r2SCAN+rVV10 gives Cl4O3U2 [C2/m, #12] an energy above hull of 42 meV/atom, a cohesive energy of 5.58 eV/atom, a density of 5.35 g/cm³ and a formation energy with spin-orbit coupling of -2.737 eV/atom. r²SCAN predicts that cubic perovskite potassium zinc fluoride has an energy above hull of 0.0 meV/atom, a cohesive energy of 3.83 eV/atom and a density of 4.05 g/cm³. When it is measured, the density is 4.024 g/cm³ (cubic perovskite, 295 K, X-ray density).